Calculated properties

| crystal | symmetry | case | theory | result |
|---|---|---|---|---|
| orthorhombic KCuAl2SeS3 | Ama2 | - | r2SCAN+rVV10 | mass per unit volume 2.90 g/cc; E_compound − E_competing phases 94 meV per atom; cohesive energy (E_coh) 4.17 eV per atom |
| Ba2NCl | R-3m | - | PBEsol | VRH shear modulus G 20.56 GPa; isotropic Young's modulus in the Voigt–Reuss–Hill (VRH) scheme 53.69 GPa; elastic modulus C11 71.23 GPa; elastic modulus C12 30.86 GPa; elastic modulus C13 32.20 GPa |
| Li8TlPb | R-3m | no spin | r2SCAN | mass per unit volume 4.18 g/cc; cohesive energy (E_coh) 2.04 eV per atom; DOS(E_F) 0.24 per eV per atom |
| monoclinic NaCrH4 | C2/c | - | r2SCAN | heat of formation -0.1 eV per atom |
| orthorhombic TlCuS | Pnma | - | r2SCAN+rVV10 | theoretical bandgap energy 0.2 eV |
| tetragonal Cs2Tl3I7 | P4/mmm | - | HSE06 | theoretical smallest direct band-gap energy E_g,dir 0.97 eV |
| AuIn2 | Fm-3m | -1% uniaxial strain along [110] | PBEsol | electron-phonon mass enhancement parameter λ 0.384; average distance an electron travels between collisions at room temperature 15.67 nm |
| orthorhombic ordered Rb0.5K0.5Sn2 | Imm2 | - | r2SCAN | heat of formation -0.2 eV per atom |